{"formula": "LaRhSn2", "sg": "Cmcm", "xc": "r²SCAN", "electrons per atom (filled shells, Sn 5s)": 1.3, "band centre from the Fermi level (filled shells, Sn 5s) [eV]": -7.76, "electrons per atom (filled shells, Sn 5p)": 2.7, "band centre from the Fermi level (filled shells, Sn 5p) [eV]": -2.79}